DFT results

1T-ZrSe<sub>2</sub> (P-3m1), Mn dopant on a Zr site (Mn<sub>Zr</sub>) by r2SCAN+rVV10 with HSE06 band edges -> (0/-1) thermodynamic transition level above the valence band edge 0.49 eV, (0/-1) thermodynamic transition level below the conduction band edge 0.47 eV
ordered Hg<sub>0.5</sub>Cd<sub>0.5</sub>O (C2/m), Hg on the Cd site (Hg<sub>Cd</sub>) by r2SCAN with HSE06 band edges (remark: The perfect crystal gains by a distortion that a defect or a carrier set off in another calculation, so it is probably unstable at 0 K, and these numbers are for the undistorted form) -> (+1/0) thermodynamic transition level above the valence band edge 0.33 eV, (+1/0) thermodynamic transition level below the conduction band edge 1.61 eV
Ag<sub>3</sub>AuSe<sub>2</sub> (I4<sub>1</sub>32), Sr dopant on an Ag site (Sr<sub>Ag</sub>) by r2SCAN with HSE06 band edges -> (+1/0) thermodynamic transition level above the valence band edge 0.88 eV, (+1/0) thermodynamic transition level below the conduction band edge 0.01 eV
CaAlO(BO<sub>3</sub>) (Ccc2), Si dopant on a B site (Si<sub>B</sub>) by DD-RSH-CAM (remark: further charges may be stable) -> (+1/-1) thermodynamic transition level above the valence band edge 7.08 eV, (+1/-1) thermodynamic transition level below the conduction band edge 2.16 eV